First-principles data

Within r2SCAN+U, CuFeF6 [R32] is found to have a volume of the conventional unit cell (hexagonal axes, 48 atoms) of 569.3 Å³. Mn5CdSb3 [P4/nmm] was studied in r2SCAN meta-GGA, where its unit cell volume equals 360.9 Å³ and its number of formula units Z equals 2. Within GGA-PBEsol, La2CuGaSi [Cmcm] is found to have a unit cell volume (Z = 4) of 457.4 Å³. rhombohedral graphite (C) [R-3m] was studied in rev-vdW-DF2, where its cell volume V (hexagonal axes, 6 atoms) equals 52.49 Å³.